[PET-OMat-S (machine-learned potential)] ZrTaAlC in P6₃mc, no. 186: unit cell volume (Z = 2) = 126.9 Å³
[PET-OMAD-S (machine-learned potential)] TaAl in Cmmm (remark: doubtful: it relaxed to a cell whose proportions differ from the given one's by over 8%): conventional cell volume (4 atoms) = 65.26 Å³
[DFT-r2SCAN] Zr₂Se₃ in C2/c, no. 15: volume of the conventional unit cell = 462.6 Å³, number of atoms in the cell = 20
[DFT-r2SCAN] NiMn₂S₃ in P6₃/mcm, no. 193: conventional cell volume = 194.8 Å³, number of atoms in the cell = 12
[DFT-PBE] Pb₃Si₅ in Pmm2, no. 25: volume of the unit cell = 223.1 Å³, number of atoms in the cell = 8
[optB86b-vdW] NiTa2O6 in P42/mnm: unit-cell volume (18 atoms) = 204.5 Å³
[r²SCAN+rVV10] La₂SnCl₂ in P3̄m1, no. 164: unit cell volume (5 atoms) = 152.5 Å³, volume per atom = 30.50 Å³
[DFT-r2SCAN] alpha-AgGaO₂: volume of the unit cell (hexagonal axes) = 144.4 Å³, number of formula units Z = 3, volume per atom = 12.03 Å³
[PBE+U] Eu₂Pd₇P₄ in Pmn2₁, no. 31: unit cell volume = 451.6 Å³, number of formula units Z = 2
[DFT-PBEsol] La₂FeZnO₆ in R3̄, no. 148: unit cell volume (hexagonal axes) = 342.5 Å³, number of formula units Z = 3
[SevenNet-l3i5 (machine-learned potential)] KScO2 in R-3m: unit cell volume (hexagonal axes) = 169.0 Å³, number of formula units Z = 3
[r²SCAN+D4] Zn₂Mo₃O₈ in P6₃mc, no. 186: conventional cell volume = 283.1 Å³, number of formula units Z = 2, volume per atom = 10.89 Å³
[DFT-r2SCAN] PbSeO3 in P41: unit-cell volume (20 atoms) = 323.6 Å³
[DFT-PBEsol] Zn3ScInSe6 in R3: unit cell volume (hexagonal axes, Z = 3) = 822.7 Å³, volume per atom = 24.93 Å³
[DFT-r2SCAN] NiSn₂ in I4/mcm, no. 140: conventional cell volume (12 atoms) = 225.8 Å³
[SOGGA] ScHfRuPt in F4̄3m, no. 216: cell volume (Z = 4) = 267.0 Å³